Computed values

Formula & Symmetry & System & Theory & Remark & Result \\
\hline
Al2TeS2 & Cc, monoclinic & - & AFQMC on the volume (with the RPA's size correction) & - & AFQMC atomic volume 24.65 Å3/atom; auxiliary-field quantum Monte Carlo correction to the volume -2.4 %; B0 (AFQMC) 31.7 GPa \\
Ca2SO6H2 & C2/c, monoclinic & - & r2SCAN & - & occupation n_1s per H atom 0.3; centroid of the occupied H 1s PDOS (E_VBM = 0) -4.21 eV; occupation n_3p per S atom 1.2; centroid of the occupied S 3p PDOS (E_VBM = 0) -6.09 eV; occupation n_2p per O atom 5.1; centroid of the occupied O 2p PDOS (E_VBM = 0) -2.21 eV \\
AlLiP2Se6 & C2, monoclinic & - & r²SCAN+rVV10 & - & distance to the convex hull 0.0 meV/atom; cohesive energy per atom 3.47 eV atom⁻¹; volumetric mass density 4.10 g/cc \\
YRhGa3Ge & I4mm & - & r2SCAN & - & free-carrier plasma energy without interband screening 4.03 eV; lowest bare plasma energy over all polarisations 2.49 eV; position of the lowest plasmon resonance 14.98 eV; solar absorptance at zero transmittance 41 %; visible light transmittance of a 10 nm film 19 %; width of the energy range where the principal components of Re ε differ in sign 0.00 eV \\
In2O(AsO4) & P-1 & holes & HSE06 + spin-orbit coupling & - & peak τ-scaled power factor σS²/τ at room temperature 12 ×10¹⁰ W/(m K² s); peak τ-scaled power factor σS²/τ at 600 K 21 ×10¹⁰ W/(m K² s); peak τ-scaled power factor σS²/τ at 900 K 25 ×10¹⁰ W/(m K² s) \\
Na4Mg2Zn2SbAs3 & Fmm2 & - & r²SCAN+D3(BJ) & doubtful: it includes the strain energy of another functional's geometry & ΔHf -0.51 eV atom⁻¹ \\
Ag2ScAlO4 & P2/m & 1 + 1 superlattice & PBEsol & - & static k value 12.4 \\
AlGaBAs3 & P3m1, trigonal & under biaxial strain of +3% in the (0001) plane & PBEsol & - & volume per atom 20.6 Å3/atom \\
AgPt6Hf & Cmmm, orthorhombic & P4/mmm ordering & r2SCAN & - & calculated band gap 0.00 eV \\
Zn0.25Mg0.75S/ZnS0.1875Se0.8125 on Zn0.25Mg0.75S(001) & - & - & HSE06 + spin-orbit coupling & - & Ec(ZnS0.1875Se0.8125) - Ec(Zn0.25Mg0.75S) -0.336 eV; Ev(Zn0.25Mg0.75S) - Ev(ZnS0.1875Se0.8125) -1.331 eV; calculated band gap Eg of Zn0.25Mg0.75S 4.131 eV; calculated band gap Eg of ZnS0.1875Se0.8125 2.464 eV \\
Cs3KNp2Te6 & C2/m & - & r²SCAN+rVV10 & - & cohesive energy per atom 3.63 eV atom⁻¹; volumetric mass density 5.58 g/cc; formation energy E_f calculated with spin–orbit coupling (SOC) -1.276 eV atom⁻¹ \\
MoW2S5Te & P3m1, trigonal & - & HSE06+D3(BJ) & - & calculated lowest direct band-gap energy E_dir 1.159 eV; hole effective mass (harmonic mean over directions) 0.917 m_e \\
Ag3OF2 & C2/m, monoclinic & - & r²SCAN + spin-orbit coupling & - & mL(O) with the spin axis along [−0.83 0 1] -0.021 μ_B; O orbital moment for magnetization along the b axis -0.008 μ_B \\
NH4Al(BH4)4 (ammonium aluminium borohydride) & Fddd, orthorhombic & - & HSE06 & - & calculated direct band gap 8.13 eV; calculated energy gap including spin-orbit interaction 8.00 eV \\
Zn2STe & I-42d, tetragonal & - & evGW0@r²SCAN & - & calculated lowest direct band-gap energy E_dir 2.885 eV \\
ZrAgSn2 & P4/nmm & 119Sn Mössbauer spectrum & r2SCAN & - & ⟨δ⟩ relative to CaSnO3 or SnO2 1.93 mm/s \\